Calculated properties

We ran r2SCAN with HSE06 band edges on the Mg_Y defect in O6 W1 Y2 (space group No. 19) (Wyckoff site 4a, (x, y, z) = (0.02, 0.1, 0.47), atomic chemical potentials minimizing the defect formation energy) and found that its formation energy with Fermi level in mid gap is 0.80 eV.
When the Zn_Ga defect in Ga2 O4 Zn1 (space group No. 74) (4e site, x = 0, y = 0.25, z = 0.63, in the growth limit that most favours the defect) is calculated with r2SCAN with HSE06 band edges (remark: further charges may be stable), the formation energy with Fermi level in mid gap is 0.62 eV.
When Na on Rh's site in NaRhZrO4 (space group Imma) (in the growth that favours it most) is calculated with r2SCAN with HSE06 band edges (remark: further charges may be stable), the formation energy with Fermi level in mid gap is -0.78 eV.
We ran r2SCAN+rVV10 with HSE06 band edges on the V_Ca defect in Ba1 Ca1 P2 Zn1 (space group No. 36) (growth conditions giving the lowest defect formation energy) (remark: further charges may be stable) and found that its formation energy with Fermi level in mid gap is 1.77 eV.
When the Te_Bi defect in Bi3 La1 Mg3 (space group No. 148) (growth conditions giving the lowest defect formation energy) is calculated with r2SCAN+rVV10 with HSE06 band edges (remark: further charges may be stable), the formation energy with Fermi level in mid gap is 0.36 eV.
We ran r2SCAN with HSE06 band edges on the F_O defect in Cd2 O1 Se1 (space group No. 122) (growth conditions giving the lowest defect formation energy) (remark: Its formation energy is below zero at every Fermi level, so either the crystal takes up this defect in bulk, or a competing phase that would limit it isn't listed) and found that its formation energy with Fermi level in mid gap is -0.65 eV.
When the Al_i defect in sapphire (Al2O3) (growth conditions giving the lowest defect formation energy) is calculated with r2SCAN with HSE06 band edges (remark: further charges may be stable), the formation energy with Fermi level in mid gap is 2.94 eV.
We ran r2SCAN with HSE06 band edges on the S_Ge defect in Ag8 Ge1 S6 (space group No. 33) (growth conditions giving the lowest defect formation energy) (remark: further charges may be stable) and found that its formation energy with Fermi level in mid gap is 1.57 eV.
When P vacancy in IrSbP (space group P21/c) (in the growth that favours it most) is calculated with r2SCAN with HSE06 band edges (remark: further charges may be stable), the formation energy with Fermi level in mid gap is 2.00 eV.
When interstitial Si in Bi12SiO20 (space group I23) (in the growth that favours it most) is calculated with r2SCAN with HSE06 band edges, the formation energy with Fermi level in mid gap is 2.05 eV.
We ran r2SCAN+rVV10 with HSE06 band edges on the Sc_In defect in In3 Sc3 Se8 Zr1 (space group No. 166) (growth conditions giving the lowest defect formation energy) (remark: further charges may be stable) and found that its formation energy with Fermi level in mid gap is 2.15 eV.
We ran r2SCAN+rVV10 with HSE06 band edges on F on Se's site in Ba2InSbSe5 (space group Cmc21) (site 4a at 0 0.28 0.03, in the growth that favours it most) (remark: By its imaginary polar vibration the perfect crystal would distort at 0 K, and these numbers are for the undistorted form) and found that its formation energy with Fermi level in mid gap is 0.83 eV.
When the Si_Ga defect in Bi1 Ga1 O6 Te1 (space group No. 149) (growth conditions giving the lowest defect formation energy) is calculated with r2SCAN with HSE06 band edges, the formation energy with Fermi level in mid gap is 0.96 eV.
When the Zr_Sc defect in O6 Sc3 Y1 (space group No. 206) (growth conditions giving the lowest defect formation energy) is calculated with r2SCAN with HSE06 band edges (remark: further charges may be stable), the formation energy with Fermi level in mid gap is -1.53 eV.
We ran r2SCAN with HSE06 band edges on the V_O defect in O12 Pb4 Ti1 Zr3 (space group No. 107) (8d (0.24, 0, 0.82), at the defect's most favourable chemical potentials) (remark: further charges may be stable; The perfect crystal gains by a distortion that a defect or a carrier set off in the larger supercell, so it is probably unstable at 0 K, and these numbers are for the undistorted form) and found that its formation energy with Fermi level in mid gap is 0.21 eV.
We ran r2SCAN with HSE06 band edges on the Co_Al defect in Al1 Ca3 P3 (space group No. 62) (growth conditions giving the lowest defect formation energy) and found that its formation energy with Fermi level in mid gap is 0.98 eV.
We ran r2SCAN with HSE06 band edges on the V_Ta defect in titanite-type CaAlTaO5 (growth conditions giving the lowest defect formation energy) and found that its formation energy with Fermi level in mid gap is 6.32 eV.
We ran r2SCAN+rVV10 with HSE06 band edges on the Sn_As defect in As1 Sb1 Se2 Te1 (space group No. 160) (growth conditions giving the lowest defect formation energy) and found that its formation energy with Fermi level in mid gap is 0.38 eV.
When the Cl_O defect in O6 Sc1 Y3 (space group No. 206) (growth conditions giving the lowest defect formation energy) is calculated with r2SCAN with HSE06 band edges, the formation energy with Fermi level in mid gap is 0.02 eV.
When Y on Mo's site in Y2MoO3(SeO3)3 (space group P-1) (in the growth that favours it most) is calculated with r2SCAN with HSE06 band edges (remark: further charges may be stable), the formation energy with Fermi level in mid gap is 5.01 eV.
When the La_Ge defect in Cu1 Ge1 La3 S7 (space group No. 173) (growth conditions giving the lowest defect formation energy) is calculated with r2SCAN with HSE06 band edges, the formation energy with Fermi level in mid gap is 2.07 eV.
We ran r2SCAN+rVV10 with HSE06 band edges on the N_O defect in bismoclite (BiOCl) (growth conditions giving the lowest defect formation energy) and found that its formation energy with Fermi level in mid gap is 2.20 eV.
We ran r2SCAN with HSE06 band edges on Ge vacancy in ilmenite-type MgGeO3 (space group R-3) (in the growth that favours it most) and found that its formation energy with Fermi level in mid gap is 6.77 eV.
We ran r2SCAN with HSE06 band edges on the S_O defect in aragonite CaCO3 (space group No. 62) (growth environment most conducive to this defect, lattice site 4c (0.1, 0.25, 0.58)) (remark: further charges may be stable) and found that its formation energy with Fermi level in mid gap is 1.40 eV.